Simulation summary

Q: What does vdW-DF2 give for the tetragonal Sn2ZnLu (100) surface (P4/nmm) (6.4 Å film) (remark: doubtful: it includes the strain energy of another functional's geometry)?
A: The E_surf is 0.53 J m⁻².

Task: estimate the the study of a defect in HSE06 (with r²SCAN+rVV10's lattice and size correction) result for a S vacancy (VS) in monoclinic GeSeS (P21/c).
Answer: HSE06 donor ionization energy 2.48 eV and depth of the deepest S vacancy level from the nearest band edge (HSE06) 0.64 eV

Task: estimate the r²SCAN result for orthorhombic Zn6Zr5Y (Immm).
Answer: D(EF) 0.54 per eV per atom

Q: What does r²SCAN give for rhombohedral Pt3Cu3S8 (R-3m)?
A: The E_f is -0.39 eV/atom.

Q: What does HSE06 give for a N interstitial (N_i) in a-Si42.86N57.14 (at.%) (remark: this method failed its lab check in oxides; a learned potential made the glass)?
A: The std. dev. of the +1/0 charge transition level (above VBM, over sites) is 0.42 eV, the std. dev. of the 0/-1 charge transition level (above VBM, over sites) is 0.70 eV, the std. dev. of the -1/-2 charge transition level (above VBM, over sites) is 0.94 eV, the std. dev. of the -2/-3 charge transition level (above VBM, over sites) is 1.02 eV, the std. dev. of the +1/-1 charge transition level (above VBM, over sites) is 0.53 eV and the std. dev. of the -1/-3 charge transition level (above VBM, over sites) is 0.92 eV.

Q: What does r²SCAN+rVV10 give for a (10-10)-oriented surface of trigonal magnesium bromide (MgBr2) (P-3m1) (terminated by Br over Mg, from the bulk band edges)?
A: The valence band maximum below the vacuum level is 7.80 eV.

Q: What does r²SCAN give for cubic InZnSrBa (F-43m)?
A: The D(EF) is 0.90 per eV per atom.

Task: estimate the r²SCAN result for hexagonal KGeP (P63mc).
Answer: shear elastic modulus 28 GPa and E-modulus 67 GPa

Q: What does r²SCAN+U+rVV10 shifted to the HSE06 gap give for monoclinic V3Cl8 (C2/m)?
A: The long-wavelength refractive index is 2.46, the high-frequency dielectric constant is 6.04, the n at 589 nm is 1.77, the double refraction at long wavelengths is 0.854, the optical birefringence at 589 nm is 0.404 and the energy at which direct absorption first reaches 1 per micrometre is 1.10 eV.

Q: What does HSE06 give for Te_Si at the NiSi(010)/Si(001) interface (1.69×10¹⁴ per cm²) (remark: a nearly equal site gives another shift; this method puts another site lower; a lone dopant may differ; an idealized interface; the same calculation in r2SCAN failed its lab check)?
A: The solute segregation energy ΔE_seg referenced to a bulk-like site in Si is -1.16 eV, the energy of segregation to the interface from within NiSi is -1.27 eV, the partition energy in NiSi relative to Si is 0.11 eV and the ΔΦBn (doped − undoped) is -0.31 eV.

Q: What does HSE06 give for trigonal TiSrTeO6 (P-31c)?
A: The calculated energy band gap is 4.38 eV.

Q: What does r²SCAN give for orthorhombic PtMgSr2 (Cmcm)?
A: The magnitude of e²qQ/h at the Mg site is 5.15 MHz and the highest-frequency Mg NQR line is 1.39 MHz.

Task: estimate the r²SCAN+rVV10 result for triclinic C24H26Cd2N4O10 (P-1).
Answer: calculated energy band gap 3.80 eV

Q: What does r²SCAN+U give for triclinic FeMgLu2O6 (P-1)?
A: The conduction-band density-of-states effective mass is 6.9 m₀, the effective density of states for electrons at T = 300 K is 4.6e+20 cm⁻³, the ΔE to next CB (same spin) is 1.14 eV, the hole effective mass is 6.0 m₀, the hole DOS effective mass is 11 m₀ and the effective density of states for holes at T = 300 K is 8.6e+20 cm⁻³.

Q: What does HSE06 + spin-orbit coupling give for conduction electrons in triclinic C3H9Li2NO7S (P-1) (remark: The electrons are so heavy that they may hop rather than move in bands, which the calculation assumes)?
A: The thermoelectric power at 900 K and a carrier density of 1e+18 cm⁻³ is -752 μV/K, the thermoelectric power at 900 K and a carrier density of 1e+19 cm⁻³ is -554 μV/K, the thermoelectric power at 900 K and a carrier density of 1e+20 cm⁻³ is -355 μV/K and the thermoelectric power at 900 K and a carrier density of 1e+21 cm⁻³ is -150 μV/K.

Q: What does r²SCAN give for Sc3Pd4Al2 (P-3m1)?
A: The imaginary part of the dielectric constant due to interband transitions at 0.5 eV is 103, the imaginary part of the dielectric constant due to interband transitions at 0.75 eV is 71, the imaginary part of the dielectric constant due to interband transitions at 1 eV is 38, the imaginary part of the dielectric constant due to interband transitions at 1.25 eV is 32, the imaginary part of the dielectric constant due to interband transitions at 1.5 eV is 20 and the imaginary part of the dielectric constant due to interband transitions at 2 eV is 11.